First-principles data

When Sr2Pd2Au2SiGe3 (C2) is calculated with GGA-PBEsol, the unit-cell volume (20 atoms) is 395.4 Å³ and the volume per atom is 19.77 Å³.
We ran r2SCAN meta-GGA on Pb3ZnSe2Te2 (R3m) and found that its conventional cell volume (hexagonal axes) is 731.6 Å³, its number of atoms in the cell is 24 and its volume per atom is 30.48 Å³.